Simulation summary

compound & space group & system & method & rate at which polar phonons scatter electrons in the pure crystal at 600 K [per ps] \\
\hline
monoclinic Hg2Se5 & C2 & temperature: 600, bands: hse06, carriers: electrons, doping: 19 & AMSET without the carriers' screening of phonons (r2SCAN's bands fitted to HSE06's, with spin-orbit coupling) & 158.9 \\